Calculations on the Mn-Fe-Co compound MnFe2Co3 (P4/mmm) with r2SCAN yield a mean phonon frequency ⟨ω⟩ for Mn atoms of 237 cm⁻¹, a mean phonon frequency ⟨ω⟩ for Fe atoms of 241 cm⁻¹ and a mean phonon frequency ⟨ω⟩ for Co atoms of 232 cm⁻¹. With r2SCAN+U, we obtain for NiSO4 (Pmn21) a mean phonon frequency ⟨ω⟩ for Ni atoms of 197 cm⁻¹, a mean phonon frequency ⟨ω⟩ for S atoms of 688 cm⁻¹ and a mean phonon frequency ⟨ω⟩ for O atoms of 533 cm⁻¹. Calculations on Ba7Sc(BO3)6 (R-3) with r2SCAN yield a mean phonon frequency ⟨ω⟩ for Ba atoms of 91 cm⁻¹, a mean phonon frequency ⟨ω⟩ for Sc atoms of 256 cm⁻¹, a mean phonon frequency ⟨ω⟩ for B atoms of 854 cm⁻¹ and a mean phonon frequency ⟨ω⟩ for O atoms of 423 cm⁻¹. With r2SCAN, we obtain for ThAgPO (P4/nmm) a mean phonon frequency ⟨ω⟩ for Th atoms of 110 cm⁻¹, a mean phonon frequency ⟨ω⟩ for Ag atoms of 101 cm⁻¹, a mean phonon frequency ⟨ω⟩ for P atoms of 241 cm⁻¹ and a mean phonon frequency ⟨ω⟩ for O atoms of 372 cm⁻¹. Calculations on breyite (CaSiO3) with r2SCAN yield a mean phonon frequency ⟨ω⟩ for Ca atoms of 208 cm⁻¹, a mean phonon frequency ⟨ω⟩ for Si atoms of 590 cm⁻¹ and a mean phonon frequency ⟨ω⟩ for O atoms of 496 cm⁻¹. With r2SCAN, we obtain for HfMn2 (P63/mmc) a mean phonon frequency ⟨ω⟩ for Hf atoms of 117 cm⁻¹ and a mean phonon frequency ⟨ω⟩ for Mn atoms of 205 cm⁻¹. Calculations on AgV(SO4)2 (C2/m) with r2SCAN+U yield a mean phonon frequency ⟨ω⟩ for Ag atoms of 68 cm⁻¹, a mean phonon frequency ⟨ω⟩ for V atoms of 294 cm⁻¹, a mean phonon frequency ⟨ω⟩ for S atoms of 677 cm⁻¹ and a mean phonon frequency ⟨ω⟩ for O atoms of 508 cm⁻¹. With r2SCAN, we obtain for SrMg3(CO3)4 (R32) a mean phonon frequency ⟨ω⟩ for Sr atoms of 142 cm⁻¹, a mean phonon frequency ⟨ω⟩ for Mg atoms of 311 cm⁻¹, a mean phonon frequency ⟨ω⟩ for C atoms of 1027 cm⁻¹ and a mean phonon frequency ⟨ω⟩ for O atoms of 528 cm⁻¹. Calculations on lanthanum scandium oxide (La3Sc5O12) (Ia-3d) with r2SCAN yield a mean phonon frequency ⟨ω⟩ for La atoms of 133 cm⁻¹, a mean phonon frequency ⟨ω⟩ for Sc atoms of 302 cm⁻¹ and a mean phonon frequency ⟨ω⟩ for O atoms of 386 cm⁻¹. Calculations on CuInTe2 (I-42d) with r2SCAN+rVV10 yield a mean phonon frequency ⟨ω⟩ for Cu atoms of 124 cm⁻¹, a mean phonon frequency ⟨ω⟩ for In atoms of 116 cm⁻¹ and a mean phonon frequency ⟨ω⟩ for Te atoms of 115 cm⁻¹. Calculations on CaIr2O6 (P-31m) with r2SCAN yield a mean phonon frequency ⟨ω⟩ for Ca atoms of 196 cm⁻¹, a mean phonon frequency ⟨ω⟩ for Ir atoms of 192 cm⁻¹ and a mean phonon frequency ⟨ω⟩ for O atoms of 459 cm⁻¹. With r2SCAN, we obtain for scandium selenide (Sc2Se3) (Immm) a mean phonon frequency ⟨ω⟩ for Sc atoms of 195 cm⁻¹ and a mean phonon frequency ⟨ω⟩ for Se atoms of 139 cm⁻¹. Calculations on the Co-Ru compound CoRu (Pmma) with r2SCAN yield a mean phonon frequency ⟨ω⟩ for Co atoms of 206 cm⁻¹ and a mean phonon frequency ⟨ω⟩ for Ru atoms of 184 cm⁻¹. With r2SCAN, we obtain for AgMg3(CO3)4 (C2) a phonon band centre of 570 cm⁻¹, a Debye temp. (from avg. phonon frequency) of 1093 K, a largest frequency gap in the phonon band structure of 255 cm⁻¹, a vibrational energy at 0 K of 106.0 meV per atom and a specific isochoric heat capacity cv at T = 298 K of 0.729 kJ/(kg K). Calculations on stannite Cu2MnSnSe4 with r2SCAN yield a phonon band centre of 140 cm⁻¹, a Debye temp. (from avg. phonon frequency) of 269 K, a largest frequency gap in the phonon band structure of 12 cm⁻¹, a vibrational energy at 0 K of 26.0 meV per atom and a specific isochoric heat capacity cv at T = 298 K of 0.309 kJ/(kg K). Calculations on BiGeF7 (P21) with r2SCAN yield a mean phonon frequency ⟨ω⟩ for Bi atoms of 108 cm⁻¹, a mean phonon frequency ⟨ω⟩ for Ge atoms of 316 cm⁻¹ and a mean phonon frequency ⟨ω⟩ for F atoms of 303 cm⁻¹. With r2SCAN+rVV10, we obtain for ordered Cd0.5Zn0.5Te (I-42d) a mean phonon frequency ⟨ω⟩ for Cd atoms of 97 cm⁻¹, a mean phonon frequency ⟨ω⟩ for Zn atoms of 137 cm⁻¹ and a mean phonon frequency ⟨ω⟩ for Te atoms of 112 cm⁻¹. Calculations on CuPt-ordered InAs0.5P0.5 (R3m) with r2SCAN+rVV10 yield a mean phonon frequency ⟨ω⟩ for In atoms of 122 cm⁻¹, a mean phonon frequency ⟨ω⟩ for As atoms of 178 cm⁻¹ and a mean phonon frequency ⟨ω⟩ for P atoms of 284 cm⁻¹. With r2SCAN, we obtain for ordered CaMgGe0.5Si0.5 (P4mm) a phonon band centre of 188 cm⁻¹, a Debye temp. (from avg. phonon frequency) of 360 K, a largest frequency gap in the phonon band structure of 0 cm⁻¹, a vibrational energy at 0 K of 34.9 meV per atom and a specific isochoric heat capacity cv at T = 298 K of 0.605 kJ/(kg K). Calculations on Pt5InSi (P4/mmm) with r2SCAN yield a mean phonon frequency ⟨ω⟩ for Pt atoms of 110 cm⁻¹, a mean phonon frequency ⟨ω⟩ for In atoms of 133 cm⁻¹ and a mean phonon frequency ⟨ω⟩ for Si atoms of 333 cm⁻¹. Calculations on yavapaiite (KFe(SO4)2) with r2SCAN+U yield a mean phonon frequency ⟨ω⟩ for K atoms of 107 cm⁻¹, a mean phonon frequency ⟨ω⟩ for Fe atoms of 244 cm⁻¹, a mean phonon frequency ⟨ω⟩ for S atoms of 683 cm⁻¹ and a mean phonon frequency ⟨ω⟩ for O atoms of 509 cm⁻¹. With r2SCAN+rVV10, we obtain for 3R-WSe2 a mean phonon frequency ⟨ω⟩ for W atoms of 168 cm⁻¹ and a mean phonon frequency ⟨ω⟩ for Se atoms of 201 cm⁻¹. With r2SCAN+rVV10, we obtain for Rb2Nb3Cl9 (C2/m) a mean phonon frequency ⟨ω⟩ for Rb atoms of 73 cm⁻¹, a mean phonon frequency ⟨ω⟩ for Nb atoms of 214 cm⁻¹ and a mean phonon frequency ⟨ω⟩ for Cl atoms of 194 cm⁻¹. With r2SCAN, we obtain for AuV2S4 (Imm2) a phonon band centre of 263 cm⁻¹, a Debye temp. (from avg. phonon frequency) of 505 K, a largest frequency gap in the phonon band structure of 19 cm⁻¹, a vibrational energy at 0 K of 48.9 meV per atom and a specific isochoric heat capacity cv at T = 298 K of 0.351 kJ/(kg K).